Calculations on Sr6MgW4O18 [P1] with r²SCAN+U yield a convex hull distance ΔE_hull of 126 meV/atom and a density ρ of 6.29 g/cm³.
Calculations on NiFe2Mn [I4/mmm] with PET-OMat-S (machine-learned potential) yield a bulk modulus K of 159 GPa.